Calculated properties

Cu$_4$Pd$_8$Ca in I4/mmm was studied in r²SCAN, where its first-neighbor distance r(Cu–Cu) equals 2.47 Å, its nearest-neighbour Pd–Cu distance equals 2.55 Å, its first-neighbor distance r(Pd–Pd) equals 2.67 Å and its nearest-neighbour Ca–Pd distance equals 3.10 Å.

Within r²SCAN, PdNb$_8$ in Fmmm (remark: metallic, and in good metals electrons carry most of the heat) is found to have a B/G of 3.53, a longitudinal wave velocity of 5.32 km/s, a transverse acoustic velocity of 2.41 km/s, an average sound velocity of 2.72 km/s, a Debye temperature θ$_D$ of 311 K and a glass limit of κ$_{lat}$ of 0.83 W/m-K.

Within PET-OMat-S (machine-learned potential), In$_4$AsP$_3$S$_8$Se$_8$ in C2 is found to have a volume per atom of 28.8 Å^3/atom.

Al on Ge's site in Ge(SO3)2 in P21/c (in the growth that favours it most) was studied in r²SCAN with HSE06 band edges (remark: further charges may be stable), where its defect formation energy of the 0 charge state for E$_F$ at the valence band edge equals 1.38 eV and its defect formation energy of the -1 charge state for E$_F$ at the valence band edge equals 3.55 eV.

dysprosium(III) tungstate in C2/c was studied in r²SCAN, where its averaged Dy self-IFC equals 205 N/m, its averaged W self-IFC equals 933 N/m and its averaged O self-IFC equals 275 N/m.

Within r²SCAN, Th$_5$GeS$_4$ in Immm is found to have a bulk elastic modulus of 114 GPa.

PdZr$_3$Hf$_3$Sb$_2$ in P31m was studied in r²SCAN, where its a-axis lattice constant equals 7.790 Å and its cell parameter along the c axis equals 3.691 Å.

Within PBEsol, with HSE06's band energies, MgZnS2 in P-4m2 is found to have an acoustic phonon contribution to electron resistivity (to the nearest 5%) of 5 %, an electron transport relaxation time τ$_e$ of 42 fs, an electron mobility along the highest-mobility axis (full matrix elements) of 300 cm2/V·s, a magnitude of the Seebeck coefficient at an electron concentration of 10¹⁸ cm⁻³ in that model of 260 uV/K, an electron density-of-states effective mass (HSE06) of 0.23 mₑ and an in-plane (basal) mobility of electrons in a uniaxial crystal of 300 cm2/V·s.

Within r²SCAN with HSE06 band edges, a vacant beryllium site in CdBeSi$_2$P$_4$ in I$\bar{4}$ (remark: further charges may be stable) is found to have a (2+/+) level relative to the valence band maximum of 0.48 eV, a (2+/+) level's depth below the conduction band minimum of 1.58 eV, a (+/-) level relative to the valence band maximum of 0.57 eV, a (+/-) level's depth below the conduction band minimum of 1.49 eV, a (-/2-) level relative to the valence band maximum of 0.60 eV and a (-/2-) level's depth below the conduction band minimum of 1.46 eV.

Within r²SCAN, an Ir$_3$CaSi$_7$(0001) slab in R$\bar{3}$c (terminated by Ca over 3 Si and, on the other side, terminated by 3 Si over Ir$_3$Si) is found to have a mean surface energy γ of 1.69 J m⁻² and an average of the principal surface stresses (mean of both faces, tension positive) of 1.0 N/m.

Sc$_2$YSe$_3$ in P$\bar{3}$m1 was studied in r²SCAN, where its heat of formation equals -1.86 eV atom⁻¹.

Al$_5$Bi$_3$O$_{12}$ in Ia$\bar{3}$d was studied in r²SCAN, where its averaged Bi self-IFC equals 187 N/m, its averaged Al self-IFC equals 351 N/m and its averaged O self-IFC equals 218 N/m.

Within r²SCAN, ZnCu$_3$Nb$_2$ in P6$_3$/mmc is found to have an ε$_2$ at 3 eV excluding the intraband (Drude) term of 14 and an ε$_2$ at 5 eV excluding the intraband (Drude) term of 6.7.

Within r²SCAN, Ni$_{16}$OS$_{15}$ in P$\bar{6}$m2 is found to have a rigidity modulus of 47 GPa and a Young's modulus of elasticity of 123 GPa.

LaY3Te4F4 in P2/m was studied in GGA-PBEsol, where its volume per atom equals 24.5 Å^3/atom.

PdSbTe in P21/c was studied in r²SCAN+rVV10, where its resistivity–mean free path product along the worst axis equals 28.1 ×10⁻¹⁶ Ω m².

Within r²SCAN+rVV10, Cd$_2$HgSeS$_2$ in Cmc2$_1$ (300 K) is found to have a heat-carrier mean free path (median) of 8.1 nm, a median heat-carrier speed of 1.3 km/s and a median lifetime of heat-carrying phonons of 6.1 ps.

Within r²SCAN+rVV10, BiSbOSe$_2$ in P4/nmm is found to have a monolayer thickness excluding van der Waals radii of 11.27 Å, a monolayer strain on release from the crystal of -0.2 %, a layer-to-layer distance in the crystal of 14.32 Å and a d$_{min}$ (interlayer, atom to atom) of 3.48 Å.

NpCsBr$_4$ in Cmcm was studied in r²SCAN+U, where its volume per atom equals 44.2 Å^3/atom.

Gd2NiZn3 in Pmm2 was studied in r²SCAN, where its volume per atom equals 19.6 Å^3/atom.

Ba$_4$Ta$_2$O$_9$(10$\bar{1}$2) on top of ZrSiO$_4$(100) was studied in r²SCAN+rVV10, where its work of separation equals 0.77 J m⁻², its minimum atom–atom distance between film and substrate equals 1.94 Å and its dipole potential step across the interface equals -1.17 eV.

silver(I) permanganate in P2$_1$/c was studied in r²SCAN, where its nearest-neighbour Mn–O distance equals 1.59 Å and its nearest-neighbour Ag–O distance equals 2.23 Å.

Within r²SCAN, TaZrCa$_2$N$_4$ in P2/m is found to have a Ca-3d N(E$_F$) per eV per Ca atom of 0.15, a Zr-4d N(E$_F$) per eV per Zr atom of 0.30, a Ta-5d N(E$_F$) per eV per Ta atom of 0.56 and a N-2p N(E$_F$) per eV per N atom of 0.079.

Substitutional sulfur on the oxygen site in Mg$_2$Li$_2$P$_3$O$_9$N in P2$_1$3 (Wyckoff 12b, (x, y, z) = (0.01, 0.89, 0.21)) was studied in r²SCAN with HSE06 band edges (remark: further charges may be stable), where its number of singly occupied orbitals in the +1 charge state equals 1 and its number of singly occupied orbitals in the 0 charge state equals 0.00.